DFT results

We ran r²SCAN+rVV10 on AgCuAl2Te4 (space group I-4) and found that its cell volume is 458.1 Å³ and its number of atoms in the cell is 16.
We ran DFT-LDA on Sr3Li2Mg2P4 (space group P-3m1) and found that its cell volume is 236.1 Å³ and its number of atoms in the cell is 11.
When potassium stannate (space group Pnma) is calculated with SevenNet-0+D3(BJ) (machine-learned potential), the cell volume (Z = 4) is 424.1 Å³.
We ran r²SCAN+rVV10 on YMn2Si2 (space group Fmmm) and found that its cell volume (Z = 4) is 313.6 Å³.
We ran PBE+D3(BJ) on Sn3S2Se4 (space group Cm) and found that its cell volume (Z = 2) is 442.4 Å³.
We ran r²SCAN+SOC on LiSrAs (space group P4/nmm) and found that its cell volume is 140.1 Å³, its number of formula units Z is 2 and its volume per atom is 23.35 Å³.
We ran HISS on Hf2CuPdAl2 (space group C2/m) and found that its cell volume is 196.4 Å³, its number of atoms in the cell is 12 and its volume per atom is 16.36 Å³.
When AgZn8Ga2 (space group C2/m) is calculated with r2SCAN meta-GGA, the cell volume (Z = 2) is 337.0 Å³ and the volume per atom is 15.32 Å³.
When La2Th5Si12 (space group P6/mmm) is calculated with r²SCAN+rVV10, the cell volume (Z = 1) is 415.3 Å³.
When Pb2S3 (space group R-3m) is calculated with DFT-LDA, the cell volume (hexagonal axes, 15 atoms) is 345.0 Å³ and the volume per atom is 23.00 Å³.
When CuAuAgSn (space group F-43m) is calculated with r2SCAN meta-GGA, the cell volume (Z = 4) is 281.4 Å³.
We ran HISS on LaYCu2Hf4N8 (space group Amm2) and found that its cell volume is 391.8 Å³ and its number of atoms in the cell is 32.
When NbSbSe4 (space group C2/c) is calculated with r²SCAN+rVV10, the cell volume (24 atoms) is 616.3 Å³ and the volume per atom is 25.68 Å³.
We ran r2SCAN meta-GGA on RuFeS4 (space group P2/m) and found that its cell volume is 86.94 Å³ and its number of atoms in the cell is 6.
When Sr2RhCu (space group Amm2) is calculated with r2SCAN meta-GGA, the cell volume (Z = 2) is 214.4 Å³.
We ran rVV10 on La2AsBr2 (space group C2/m) and found that its cell volume (10 atoms) is 328.7 Å³.
We ran PET-OMat-S (machine-learned potential) on ZrCrSb (space group Pnma) and found that its cell volume (Z = 4) is 230.6 Å³ and its volume per atom is 19.22 Å³.
We ran PET-OMAD-S (machine-learned potential) on Sn5SeTe4 (space group C2/m) and found that its cell volume is 599.9 Å³ and its number of atoms in the cell is 20.
When Ni2AlSi (space group I4/mmm) is calculated with GGA-PBE, the cell volume (8 atoms) is 92.32 Å³ and the volume per atom is 11.54 Å³.
We ran PBE+D3(BJ) on ordered ZnSe0.6Te0.4 (space group Imm2) and found that its cell volume (20 atoms) is 501.1 Å³.
When CsTa16C8P4Se8 (space group P-6m2) is calculated with r2SCAN meta-GGA, the cell volume is 680.1 Å³ and the number of atoms in the cell is 37.
We ran GGA-PBEsol on CdSiP2 (space group R3m) and found that its cell volume (hexagonal axes, Z = 3) is 257.8 Å³ and its volume per atom is 21.48 Å³.
When Cu2Sb (space group P4/nmm) is calculated with r2SCAN meta-GGA, the cell volume is 96.93 Å³ and the number of atoms in the cell is 6.
When A15 Nb3Pt (space group Pm-3n) is calculated with PET-OMat-S (machine-learned potential), the cell volume (8 atoms) is 140.6 Å³.